DFT results

compound	space group	case	functional	result
Zr3RhSe	Cmcm	-	DFT (r2SCAN)	real part of the dielectric function at 633 nm -0.83; absorptive part ε$_{2}$ of the complex permittivity for 633 nm light 18
triclinic C$_{8}$H$_{24}$AsInSi$_{2}$	P$\bar{1}$	-	r²SCAN+rVV10	electron band mass 0.55 m_e
LaSc3Zn2	P4/mmm	-	DFT (r2SCAN)	average Bader charge of La -0.28 e; average Bader charge of Sc 1.17 e; average Bader charge of Zn -1.61 e
orthorhombic lanthanum indate	Pnma	-	DFT-PBEsol	surface energy weighted by Wulff facet area fractions 1.08 J/m2; proportion of the equilibrium particle surface occupied by the dominant facet type 60 %; degree of flatness of the equilibrium particle shape 1.01; equilibrium crystal shape (ECS) elongation 1.04; sphericity Ψ of the equilibrium particle shape 0.93; 5 nm particle formation energy -2.449 eV per atom
trigonal B$_{8}$Hf$_{5}$PbSn	P3m1	-	DFT (r2SCAN)	formation energy from the elements -0.85 eV per atom
C40 chromium disilicide	-	-2.4% uniaxial strain along [0001]	DFT (r2SCAN)	strain energy per atom 9.123 meV atom⁻¹; stress along the uniaxial loading direction (positive for tension) -10.74 GPa
KAg2Cd2F7	Imm2	-	DFT (r2SCAN)	energy spacing of the two uppermost valence bands 0.00 eV
KAgAu2F8	I-4	-	r²SCAN shifted to the HSE06 gap	refractive index for 589 nm light polarised normal to the c axis 2.08; refractive index at 589 nm for light polarized along c 1.56